Crystal & Space group & Method & Result \\
\hline
γ-trisilicon tetranitride & Fd-3m, cubic & GFN1-xTB (tight binding) & conventional cell volume (56 atoms) 504.9 Å³ \\
Br$_{7}$Li$_{7}$MgMn$_{6}$S$_{7}$ & P3, trigonal & r2SCAN+U+rVV10 & conventional cell volume (Z = 1) 650.2 Å³ \\
Ruddlesden-Popper Ca$_{3}$O$_{7}$Ti$_{2}$ & - & r2SCAN+rVV10 & conventional cell volume (48 atoms) 565.9 Å³ \\
B$_{5}$Os$_{3}$Sr$_{2}$ & C2, monoclinic & r2SCAN & conventional cell volume (20 atoms) 292.6 Å³ \\
P$_{4}$ScY$_{2}$Zr & P2/m, monoclinic & r2SCAN & conventional cell volume 164.6 Å³; number of formula units Z 1 \\
B$_{2}$Mn$_{2}$Y & I4/mmm, tetragonal & r2SCAN & conventional cell volume 124.5 Å³; number of formula units Z 2 \\
SrHfCu4Al2 & P-6m2 & r2SCAN & conventional cell volume 141.6 Å³; number of atoms in the cell 8 \\
Co$_{4}$Fe & I4/mmm, tetragonal & PBEsol & conventional cell volume 105.5 Å³; number of atoms in the cell 10; volume per atom 10.55 Å³ \\
Ba2SiSb4 & I-42d & r2SCAN & conventional cell volume (28 atoms) 1023 Å³ \\
Mg2SSe & P-4m2 & PBE & conventional cell volume 99.61 Å³; number of formula units Z 1 \\
CeO$_{6}$PbTe & P2$_{1}$2$_{1}$2$_{1}$, orthorhombic & PBEsol & conventional cell volume (36 atoms) 518.0 Å³ \\
AgF$_{4}$Sc & P4/mmm, tetragonal & PBEsol & conventional cell volume (6 atoms) 75.09 Å³ \\
Pb$_{2}$Si$_{3}$Sn$_{3}$ & P3m1, trigonal & AM05 & conventional cell volume 244.9 Å³; number of formula units Z 1 \\
diopside (calcium magnesium disilicate) & - & r2SCAN & conventional cell volume 439.6 Å³; number of formula units Z 4 \\
goslarite (ZnSO$_{4}$·7H$_{2}$O) & - & r2SCAN+D3 & conventional cell volume (Z = 4) 928.8 Å³ \\
carbon dioxide-III & - & MACE-MPA-0+D3(BJ) (machine-learned potential) & conventional cell volume 202.0 Å³; number of atoms in the cell 12 \\